r2SCAN run on SrAgSi (strontium silver silicide) (I-4m2, #119) (remark: metallic, and in good metals electrons carry most of the heat) finished: κel at 300 K from the Wiedemann–Franz relation = 5.1 W/m·K, bulk-to-shear modulus ratio = 2.73, longitudinal sound velocity vL = 4.03 km/s, vt = 2.00 km/s, mean sound velocity vm = 2.25 km/s, θD = 228 K, κph,min = 0.52 W/m·K
r2SCAN run on HfNbAg intermetallic (P4/nmm, #129) (remark: metallic, and in good metals electrons carry most of the heat) finished: κel at 300 K from the Wiedemann–Franz relation = 28 W/m·K, bulk-to-shear modulus ratio = 2.57, longitudinal sound velocity vL = 4.34 km/s, vt = 2.20 km/s, mean sound velocity vm = 2.46 km/s, θD = 275 K, κph,min = 0.69 W/m·K
r2SCAN run on monoclinic CoGe, 300 K (remark: metallic, and in good metals electrons carry most of the heat; the lattice part leaves out scattering by electrons, so may be too high) finished: κel at 300 K from the Wiedemann–Franz relation = 49 W/m·K, κL,a = 3.5 W/m·K, lattice thermal conductivity along the b axis = 5.4 W/m·K, κL along c = 4.9 W/m·K
r2SCAN run on ScZr2N3 (P-3m1) (remark: metallic, and in good metals electrons carry most of the heat) finished: κel at 300 K from the Wiedemann–Franz relation = 42 W/m·K, bulk-to-shear modulus ratio = 1.46, longitudinal sound velocity vL = 8.64 km/s, vt = 5.17 km/s, mean sound velocity vm = 5.72 km/s, θD = 748 K, κph,min = 2.0 W/m·K